Calculated properties

Within r2SCAN meta-GGA, monoclinic GdBiO4 (space group No. 15) is found to have a CBM effective mass of 0.38 mₑ.
Within r2SCAN+rVV10, monoclinic Nd2NI3 (space group No. 12) is found to have a CBM effective mass of 1.20 mₑ.
monoclinic CuMnGaSe3 (space group No. 8) was studied in r2SCAN meta-GGA, where its CBM effective mass equals 0.21 mₑ.
ZnPSe3 (space group R-3) was studied in PBEsol+D3(BJ), where its CBM effective mass equals 0.16 mₑ.
Within r2SCAN+rVV10, monoclinic C12H8O2S (space group No. 4) is found to have a CBM effective mass of 13.00 mₑ.
monoclinic ordered Sr3As0.5P1.5 (space group No. 14) was studied in r2SCAN+rVV10, where its CBM effective mass equals 0.25 mₑ.
Within HSE06 hybrid DFT, CsKRb2Mg4As4 (space group I4mm) is found to have a CBM effective mass of 0.16 mₑ.
tetragonal barium orthotitanate (Ba2TiO4) (space group No. 139) was studied in TASK (remark: doubtful), where its CBM effective mass equals 0.74 mₑ.